Calculated properties

Compound & Space group & Method & Unit cell volume (Z = 1) [Å³] \\
\hline
MgY3O & Pm-3m & PBEsol & 109.0 \\